Computed values

[r2SCAN meta-GGA] BaPtSbO6 in P312: states at Fermi level with spin-orbit coupling = 0.12 per eV per atom
[r2SCAN meta-GGA] Mg₄InBi in #123: states at Fermi level with spin-orbit coupling = 0.08 per eV per atom
[r2SCAN+rVV10] Ir₄SnBi₁₂ in #204: states at Fermi level with spin-orbit coupling = 0.31 per eV per atom
[r2SCAN meta-GGA] TaNbWMo₃ in #11: states at Fermi level with spin-orbit coupling = 0.47 per eV per atom